Simulation summary

- monoclinic LiGaSi₂O₆ (space group P2₁/c): r2SCAN meta-GGA total magnetic moment per formula unit 0.00 μB
- Na5Mn2BiP2 (space group Cmcm): r2SCAN+rVV10 total spin moment per formula unit 0.00 μB
- tetragonal Ag₂CuAsS₄ (space group I-4): r2SCAN+rVV10 total magnetic moment 0.00 μB per formula unit
- SrMn4Bi5 (space group P-6m2): r2SCAN meta-GGA (remark: the magnetic order is undecided) total magnetic moment 15.33 μB/formula unit